GdSi2 (gadolinium silicide) (I4_1/amd) by DFT-r2SCAN -> perceptual lightness L* 81, a* value 2, b* coordinate in CIELAB colour space 5, C* 6
SrCa3Ag8 intermetallic (R3m) by DFT-r2SCAN -> bulk elastic modulus 57 GPa
CdTe0.629Se0.371 (F-43m), random mixed crystal by DFT-HSE06 -> calculated Eg 1.44 eV
In0.375Ga0.625P/In0.625Ga0.375P on GaAs(001) by HSE06 + spin-orbit coupling -> barrier height for electrons going from In0.375Ga0.625P to In0.625Ga0.375P -0.184 eV, barrier height for holes going from In0.375Ga0.625P to In0.625Ga0.375P -0.022 eV, calculated band gap of In0.375Ga0.625P 1.951 eV, calculated band gap of In0.625Ga0.375P 1.745 eV
MgCd7Te8 (magnesium cadmium telluride) (F-43m), Cd_{Mg}, at the chemical potential limit most favorable to the defect by r2SCAN+rVV10 with HSE06 band edges -> E_form at the VBM (q = 0) -0.01 eV
KLiTlMgSbSe4 (R3m) by r2SCAN+rVV10 -> bulk elastic modulus 39 GPa
BaSrAg2Te2F2 (P4mm) by DFT-r2SCAN -> strongest infrared line wavenumber 251 cm⁻¹, integrated IR intensity (strongest peak) 688 km/mol, total infrared intensity 1872 km/mol, maximum polar-mode LO frequency ωLO 326 cm⁻¹
Sr2PdCuP2 (strontium palladium copper phosphide) (P-6m2) by DFT-r2SCAN -> Sr 4d partial density of states at the Fermi level per eV per Sr atom 0.088, Pd 4d partial density of states at the Fermi level per eV per Pd atom 0.21, Cu 3d partial density of states at the Fermi level per eV per Cu atom 0.13, P 3p partial density of states at the Fermi level per eV per P atom 0.27